DFT results

crystal	symmetry	system	theory	result
Ni5Rh5Pt2	C2/m	-	r2SCAN meta-GGA	total DOS at the Fermi energy calculated with SOC 1.06 per eV per atom; binding energy per atom relative to free atoms (SOC included) 4.96 eV/atom
CsH5P2O8	P-1	-1.5% biaxial strain in the (100) plane	GW (G0W0 from r²SCAN)	calculated smallest direct gap 8.989 eV
orthorhombic lithium cobalt phosphide (LiCoP)	Pnma	-	r2SCAN meta-GGA	formation energy -0.7 eV/atom
SrMgInAl2	Imm2	-	r2SCAN meta-GGA	reflectance trough wavelength 510 nm; minimum reflectance of the dip 55 %